DFT results

the rubidium yttrium indium bromide RbYIn2Br6 (space group No. 146) ((10-10)-plane biaxial strain: -0.8%) was studied in DFT-r2SCAN, where its cell volume per atom equals 39.3 Å3/atom.
Within DFT-r2SCAN, intermetallic Ti6RhSn2 (space group No. 189) is found to have a volume-specific absorption cross-section σ_abs/V of a small sphere in H₂O (400–700 nm) of 14 μm²/μm³ and a volume-specific absorption cross-section σ_abs/V of a small sphere in H₂O (700–1350 nm) of 4.9 μm²/μm³.
Within r2SCAN+rVV10, HITeTh (space group No. 160) (T/K = 300) is found to have a phonon frequency below which 50% of the heat is carried of 38 cm^-1 and a phonon frequency below which 90% of the heat is carried of 84 cm^-1.
Within DFT-r2SCAN, intermetallic Mn24Al5 (space group No. 217) is found to have a mean Bader effective charge Q_B of Mn of -0.17 e and a mean Bader effective charge Q_B of Al of 0.82 e.